Computed values

PBEsol predicts that Ba2CaRuSe6 in I4/m, tetragonal has a unit cell volume of 535.4 Å³, a number of formula units Z of 2 and a volume per atom of 26.77 Å³.